First-principles data

Calculations on K<sub>3</sub>GaSb<sub>2</sub> in Ibam, orthorhombic with r2SCAN+rVV10 yield a calculated E<sub>gap</sub> of 0.96 eV.

Calculations on ordered In<sub>0.125</sub>Al<sub>0.875</sub>As in F-43m, cubic with r2SCAN yield a calculated E<sub>gap</sub> of 1.78 eV.

Calculations on ordered Rb<sub>0.5</sub>K<sub>0.5</sub>CdP in P-3m1, trigonal with HSE06 yield a calculated E<sub>gap</sub> of 1.06 eV.

With HSE06, we obtain for Na<sub>3</sub>Er<sub>2</sub>SbTe<sub>6</sub> in C2/m, monoclinic (remark: 4f levels left out) a calculated E<sub>gap</sub> of 2.32 eV.